Simulation summary

C14 TiFe2, isolated Pd solute atom; r2SCAN meta-GGA (remark: it replaces Fe; with a chemical potential of -0.18 eV for the replaced atom); enthalpy of solution from the pure element 0.02 eV
Zn2Te3O7(TeO3) in Pnma; r2SCAN meta-GGA; energy above the hull (EAH) 17 meV per atom; crystal binding energy relative to isolated atoms 3.75 eV per atom; crystal density 5.66 g cm⁻³; ΔH_f (incl. SOC) -1.207 eV per atom
YZnSn in P63/mmc; r2SCAN meta-GGA; mean Y Bader volume 17.1 Å^3; mean Zn Bader volume 19.0 Å^3; mean Sn Bader volume 33.3 Å^3
In4Bi in Cmce; r2SCAN+rVV10; indium electric field gradient (V_zz) -3.34 ×10²¹ V/m²; (V_xx − V_yy)/V_zz at the In site 0.70; In quadrupolar coupling constant C_Q (absolute value) 62.4 MHz; highest ν_NQR(In) 9.96 MHz; bismuth electric field gradient (V_zz) 28.7 ×10²¹ V/m²; (V_xx − V_yy)/V_zz at the Bi site 0.29